Simulation summary

Task: estimate the r2SCAN result for B2 YIr (Pm-3m).
Answer: density 11.70 g/cm^3, energy of cohesion 6.48 eV per atom and density of states at the Fermi level 0.251 per eV per atom

Q: What does r²SCAN+D3(BJ) give for Ge_Bi in Bi₆MoO₁₂ (R3̄, No. 148) (1 in 18)?
A: The total spin magnetic moment of the cell is 1 Bohr magnetons and the maximum spin magnetic moment on a single atom is 0.483 Bohr magnetons.

Q: What does HSE06 give for Tiᵢ in 4H-SiC?
A: The zero-phonon line (ZPL) for hole capture at q = +1 is 1.89 eV, the E_rel (h⁺ capture at q = +1) is 0.33 eV, the average vibrational quantum for hole capture by a center of charge +1 is 92 meV, the lower bound on the HR factor for hole capture at charge +1 is 3.6, the classical barrier for nonradiative hole capture in charge state +1 is 1.84 eV and the emission maximum assuming radiative hole capture by a center of charge +1 is 1.56 eV.

Q: What does HSE06 give for the Zn_Al–N_O center in alpha-Al₂O₃ (R3̄c, No. 167) (remark: N_O–Zn_Al(+4) may not be converged; the host may rearrange around N_O–Zn_Al(+3))?
A: The transition level (3+/4+) above Ev is 0.15 eV and the transition level (3+/4+) below Ec is 7.96 eV.

Q: What does r2SCAN give for the (301) surface of Ni8Ir (I4/mmm) (ending in Ni8Ir over Ni8Ir)?
A: The work function φ is 5.00 eV.

Q: What does r²SCAN+rVV10 give for PbSi5C6 (Pmm2) (remark: doubtful: it includes the strain energy of another functional's geometry)?
A: The heat of formation is 0.01 eV per atom.

Q: What does HSE06 + SOC give for holes in LiNbO3-type ZnSnO3 (R3c)?
A: The highest power factor normalised by the relaxation time at 300 K is 24 ×10¹⁰ W/(m K² s), the highest power factor normalised by the relaxation time at 600 K is 37 ×10¹⁰ W/(m K² s) and the highest power factor normalised by the relaxation time at 900 K is 40 ×10¹⁰ W/(m K² s).

Task: estimate the r²SCAN+rVV10 result for Sn2STe (R-3m).
Answer: heat of formation -0.36 eV per atom

Q: What does HSE06 give for C₁₈H₁₂Br₂S₄ (P2₁/c, No. 14)?
A: The theoretical Eg^dir is 2.48 eV and the theoretical energy gap including spin-orbit interaction is 2.24 eV.

Task: estimate the HSE06 result for a (001)-oriented surface of Zr₆NbRh₅ (Immm, No. 71) (6.9 Å film).
Answer: theoretical E_gap 0.00 eV

Task: estimate the r²SCAN+rVV10 result for La₈Ge₃AsTe₄ (R3̄m, No. 166).
Answer: (ρλ)_max (worst transport axis) 54.2 ×10⁻¹⁶ Ω m²

Task: estimate the r2SCAN result for Ni₃AsSe (Pmc2₁, No. 26).
Answer: mean Bader basin volume V_Bader of Ni 11.6 Å³, mean Bader basin volume V_Bader of As 17.2 Å³ and mean Bader basin volume V_Bader of Se 21.7 Å³

Task: estimate the r2SCAN result for ordered In₀.₅Ga₀.₅Sb₀.₅As₀.₅ (Pmm2, No. 25).
Answer: mean atomic volume 28.6 Å³/atom

Task: estimate the r2SCAN result for Y₄Ge₃ (I4̄3d, No. 220).
Answer: Y-4d N(EF) per eV per Y atom 0.086, Ge-4s N(EF) per eV per Ge atom 0.001 and Ge-4p N(EF) per eV per Ge atom 0.006

Q: What does r²SCAN with HSE06 band edges give for F_Se in CaMgSe₂ (R3̄m, No. 166) (in the growth that favours it most)?
A: The ΔEf(q = +1) with the Fermi energy at the VBM is -1.09 eV, the ΔEf(q = 0) with the Fermi energy at the VBM is 2.00 eV and the ΔEf(q = -1) with the Fermi energy at the VBM is 5.12 eV.

Q: What does r2SCAN give for Al₄O₅ (P2₁/c, No. 14) (no spin)?
A: The mean atomic volume is 9.8 Å³/atom.

Q: What does r2SCAN give for Y₂NiIrB₂N₂ (P4̄m2, No. 115)?
A: The absolute value of eQV_zz/h at the nitrogen nucleus is 0.299 MHz and the frequency of the uppermost N NQR line is 0.268 MHz.

Task: estimate the HSE06 result for Ta₄Nb₃ (P6/mmm, No. 191).
Answer: heat of formation 0.09 eV per atom

Task: estimate the r²SCAN + SOC result for electrons in BaAg2GeSeS3 (Cm) (remark: The undoped crystal's own electrons and holes change the coefficient by 10 μV/K or more up to 10¹⁸ per cm³ at 900 K, and the second set's often at heavier doping and lower temperature too. Those values hang on the gap, and on giving electrons and holes the same relaxation time. r2SCAN usually makes a gap too narrow. HSE06 gives these bands a gap of 1.44 eV).
Answer: S (300 K, doping 1e+18 cm⁻³) -302 μV K⁻¹, S (300 K, doping 1e+19 cm⁻³) -127 μV K⁻¹ and S (300 K, doping 1e+20 cm⁻³) -35 μV K⁻¹

Task: estimate the r2SCAN result for La2Pd3AuP4 (P-4m2).
Answer: intensity reflection coefficient at 450 nm 46 %, intensity reflection coefficient at 550 nm 46 %, intensity reflection coefficient at 633 nm 42 % and intensity reflection coefficient at 650 nm 42 %

Task: estimate the r²SCAN with HSE06 band edges result for P_F in BaZnPF (P4/nmm, No. 129) (in the growth that favours it most) (remark: further charges may be stable).
Answer: midgap formation energy 4.50 eV

Task: estimate the r²SCAN + SOC result for n-type carriers in YP₅ (P2₁/m, No. 11) (remark: The undoped crystal's own electrons and holes change the coefficient by 10 μV/K or more up to 10¹⁹ per cm³ at 600 K and up to 10¹⁹ at 900 K, and the second set's often at heavier doping and lower temperature too. Those values hang on the gap, and on giving electrons and holes the same relaxation time. r2SCAN usually makes a gap too narrow. HSE06 gives these bands a gap of 0.70 eV).
Answer: largest ratio of power factor to scattering time at 600 K with a thermopower of at least 100 μV/K in magnitude 10 ×10¹⁰ W/(m K² s)

Task: estimate the PET-MAD-S 1.6 (machine-learned potential) result for InGa₂PBi₂ (P3m1, No. 156).
Answer: frequency of the lowest Γ-point optical mode (negative values denote imaginary frequencies) 29.65 cm-1

Q: What does r2SCAN give for CoSn4 (Ccce)?
A: The heat of formation is 0.09 eV per atom.